## Hf2Pt4Se8TeS3 (P1)
rev-vdW-DF2 results
conventional cell volume (18 atoms): 408.9 Å³
volume per atom: 22.72 Å³

## BiScO4 (Cmmm)
r2SCAN results
volume of the conventional unit cell: 154.6 Å³
number of formula units Z: 2
volume per atom: 12.88 Å³

## GaB₂P₂Sb (P3m1, trigonal)
PBEsol results
volume of the conventional unit cell (6 atoms): 98.60 Å³

## TiVO4 (Cmcm)
PBE results
cell volume V (Z = 4): 297.3 Å³

## MoRhCu₄ (F4̄3m, cubic)
PBEsol results
volume of the conventional unit cell: 293.0 Å³
number of atoms in the cell: 24

## LaYGa₂O₆ (R32, rhombohedral)
PW91 results
unit-cell volume (hexagonal axes, 30 atoms): 356.3 Å³
volume per atom: 11.88 Å³

## Ni₉O₈F₂ (R3̄m, rhombohedral)
r²SCAN+U results
conventional cell volume (hexagonal axes): 546.1 Å³
number of formula units Z: 3

## Ti₂TaWN₄ (I4/mmm, tetragonal)
PBEsol results
cell volume V (16 atoms): 156.4 Å³
volume per atom: 9.773 Å³